Simulation summary

When Ba5Ta4O15 (space group P-3m1) is calculated with r²SCAN, the Debye mean of the sound speeds is 3.21 km/s, the highest sound speed in any direction is 5.71 km/s, the lowest sound speed in any direction is 2.45 km/s, the acoustic impedance of a polycrystal is 41.5 MRayl and the least lattice thermal conductivity at 300 K by Cahill's model is 0.93 W/(m K).